Simulation summary

* Hf2Ir2La [I4/mmm, #139]: r2SCAN meta-GGA real permittivity ε′ at 633 nm -0.30, ε_2 at 633 nm 23
* MgSn4Y4 [Pnma, #62]: r2SCAN meta-GGA nearest-neighbour bond length d(Mg–Sn) 2.88 Å, shortest Sn–Sn distance 2.91 Å, nearest-neighbour bond length d(Y–Sn) 3.01 Å
* HfRh6Ge3P [P-6m2]: r2SCAN meta-GGA electronic density of states N(E_F) with SO coupling 0.46 per eV per atom
* BiLiO6Te [P4_2nm, #102], (210)-oriented surface: band alignment in G0W0 (on r²SCAN's bands) (remark: from the mean of two faces 0.4 eV apart) IP (G0W0, most stable surface) 8.10 eV, surface EA (G0W0) 6.15 eV
* CsI6Np [R-3m, #166]: r²SCAN+U average Cs Bader charge 0.87 e, average Np Bader charge 1.93 e, average I Bader charge -0.47 e
* Sb5Sc6Te [C2/m, #12]: r2SCAN meta-GGA modulus of rigidity (G) 43 GPa, Young's modulus E 107 GPa
* Pt2RhSi [Fmmm]: r2SCAN meta-GGA electric field gradient V_zz at Rh -3.44 ×10²¹ V/m², electric field gradient V_zz at Si -3.62 ×10²¹ V/m², Si-site field-gradient asymmetry parameter 0.34
* Au6Cr2Pd [C2/m, #12]: r2SCAN meta-GGA (remark: metallic, and in good metals electrons carry most of the heat) B/G 3.55, longitudinal sound velocity 3.59 km s⁻¹, shear wave velocity 1.63 km s⁻¹, average elastic wave velocity v_m 1.84 km s⁻¹, Debye temperature (Θ_D) 214 K, minimum phonon thermal conductivity 0.58 W m-1 K-1